DFT results

Crystal  Symmetry  Functional  Bulk modulus [GPa]
trigonal Sr2CaO3  P-3m1, no. 164  rigid-ion Morse (force field)  88